Computed values

Task: estimate the r2SCAN meta-GGA result for ScGeNbO6 (P-1, No. 2).
Answer: unit cell volume 770.4 Å³ and number of atoms in the cell 72

Q: What does r2SCAN meta-GGA give for B1 magnesium oxide?
A: The unit cell volume is 74.32 Å³, the number of formula units Z is 4 and the volume per atom is 9.290 Å³.

Q: What does PBEsol+SOC give for SrPt2CuGa (I-4m2, No. 119)?
A: The unit cell volume is 189.3 Å³ and the number of atoms in the cell is 10.

Q: What does r2SCAN meta-GGA give for Sr3Pd2Au9 (Immm, No. 71)?
A: The unit cell volume (Z = 2) is 607.6 Å³.

Task: estimate the PET-OMAD-S (machine-learned potential) result for Zn5HgSe6 (P1, No. 1).
Answer: unit cell volume 251.7 Å³ and number of formula units Z 1

Task: estimate the PET-OMAD-S (machine-learned potential) result for LaAu4AgGa2 (R-3m, No. 166).
Answer: unit cell volume (hexagonal axes) 467.7 Å³ and number of atoms in the cell 24

Task: estimate the PET-OMat-S (machine-learned potential) result for TaW4 (I4/m, No. 87).
Answer: unit cell volume (Z = 2) 165.1 Å³

Q: What does optB88-vdW give for Cs2BaZnCdS4 (Cm, No. 8)?
A: The unit cell volume is 553.8 Å³ and the number of formula units Z is 2.

Task: estimate the DFT (PBEsol) result for FePd8 (I4/mmm, No. 139).
Answer: unit cell volume (Z = 2) 257.0 Å³ and volume per atom 14.28 Å³

Q: What does DFT (PBEsol) give for InGa4P4Sb (R3m)?
A: The unit cell volume (hexagonal axes) is 681.5 Å³ and the number of atoms in the cell is 30.

Q: What does HSE06 hybrid DFT give for SrGaTaO5 (C2/c, No. 15)?
A: The unit cell volume is 439.7 Å³ and the number of atoms in the cell is 32.

Q: What does r2SCAN meta-GGA give for thallium(III) chloride (C2/c, No. 15)?
A: The unit cell volume is 531.7 Å³ and the number of formula units Z is 4.